Calculated properties

BC8 silicon was studied in Tersoff (force field), where its cell volume V (16 atoms) equals 293.4 Å³ and its volume per atom equals 18.34 Å³.
Within SevenNet-l3i5 (machine-learned potential), YZn2Ga2 (I4/mmm, no. 139) is found to have a cell volume V of 186.1 Å³, a number of formula units Z of 2 and a volume per atom of 18.61 Å³.
Al2WN3 (I4/mmm, no. 139) was studied in r²SCAN, where its cell volume V equals 110.3 Å³ and its number of atoms in the cell equals 12.
Within r2SCAN+rVV10, CBr2S4 (Pna21) is found to have a cell volume V (Z = 4) of 658.3 Å³.
ScZr3S (Pm-3m) was studied in r²SCAN, where its cell volume V equals 116.1 Å³ and its number of formula units Z equals 1.
Within DFT-LDA, Co2RuSi6 (Immm, no. 71) is found to have a cell volume V of 235.7 Å³ and a number of formula units Z of 2.
Within GGA-PBEsol, SmPd2Pb (Pmma) is found to have a cell volume V (8 atoms) of 172.2 Å³.
Bi2FeO5 (P1, no. 1) was studied in r2SCAN+U+rVV10, where its cell volume V equals 853.8 Å³, its number of atoms in the cell equals 64 and its volume per atom equals 13.34 Å³.
Bi12CuIn19O48 (P-1) was studied in HSEsol, where its cell volume V (Z = 1) equals 1140 Å³.
RbBiO3 (Pm-3m, no. 221) was studied in GGA-PBEsol, where its cell volume V equals 77.17 Å³ and its number of atoms in the cell equals 5.
Within r2SCAN+rVV10, CaLaPt2As2 (P-3m1, no. 164) is found to have a cell volume V of 130.0 Å³ and a number of formula units Z of 1.
BiInSe2 (R3m, no. 160) was studied in HSE, where its cell volume V (hexagonal axes, Z = 3) equals 362.5 Å³.
Rb2MgI3Cl (Immm, no. 71) was studied in DFT-LDA, where its cell volume V equals 508.1 Å³ and its number of formula units Z equals 2.
Within PET-OMAD-S (machine-learned potential), Cd3SnSeTe3 (P4/mmm) is found to have a cell volume V of 214.5 Å³ and a number of formula units Z of 1.
Within SevenNet-0 (machine-learned potential), Hf3Ir3Co3Al2In (Imm2, no. 44) is found to have a cell volume V of 370.8 Å³, a number of formula units Z of 2 and a volume per atom of 15.45 Å³.
Within DFT-LDA, LuHf2Nb3In2 (P4/mmm, no. 123) is found to have a cell volume V (Z = 1) of 158.4 Å³ and a volume per atom of 19.80 Å³.
Within DFT-LDA, MoTaN2 (P-6m2) is found to have a cell volume V of 40.14 Å³, a number of atoms in the cell of 4 and a volume per atom of 10.04 Å³.
Bi2RuFeO6 (C2/m) was studied in MACE-MPA-0 (machine-learned potential), where its cell volume V (Z = 2) equals 261.4 Å³.
ZnTl2Se4 (I-42m, no. 121) was studied in GGA-PBEsol, where its cell volume V (14 atoms) equals 386.2 Å³.
SiGeO4 (I-4) was studied in r²SCAN, where its cell volume V equals 184.1 Å³ and its number of formula units Z equals 2.
Within MACE-MPA-0 (machine-learned potential), SrGe6N8 (Imm2, no. 44) is found to have a cell volume V (30 atoms) of 423.8 Å³.
Within r²SCAN, HgMgSe2 (P3m1) is found to have a cell volume V of 223.5 Å³ and a number of atoms in the cell of 8.
Si3C2S2 (P-4m2, no. 115) was studied in r2SCAN+D4, where its cell volume V equals 202.7 Å³ and its number of formula units Z equals 2.
Within MACE-MPA-0 (machine-learned potential), AlZrSc5Sn (Amm2, no. 38) is found to have a cell volume V of 353.0 Å³, a number of formula units Z of 2 and a volume per atom of 22.06 Å³.
Within PET-OMat-S (machine-learned potential), MgCd2HgTe4 (P2/m, no. 10) is found to have a cell volume V of 232.3 Å³ and a number of formula units Z of 1.
Within rev-vdW-DF2, SnPtS4 (P2/m, no. 10) is found to have a cell volume V (6 atoms) of 124.5 Å³.
Within SevenNet-0+D3(BJ) (machine-learned potential), AcScSO6 (P312) is found to have a cell volume V of 116.0 Å³, a number of formula units Z of 1 and a volume per atom of 12.89 Å³.
Ca3MgHf2Zr2O12 (P4_2/n, no. 86) was studied in r²SCAN, where its cell volume V (40 atoms) equals 502.4 Å³ and its volume per atom equals 12.56 Å³.
Within r²SCAN, In4C2SSe (I-4) is found to have a cell volume V of 342.8 Å³ and a number of atoms in the cell of 16.
Within GGA-PBEsol, Al4GaN3O3 (Pmm2, no. 25) is found to have a cell volume V of 127.2 Å³ and a number of atoms in the cell of 11.
AgHgBr3 (Cm, no. 8) was studied in r2SCAN+rVV10, where its cell volume V equals 287.2 Å³ and its number of formula units Z equals 2.
Within r²SCAN, Ti6CrFe5N2 (P4mm) is found to have a cell volume V (14 atoms) of 173.5 Å³.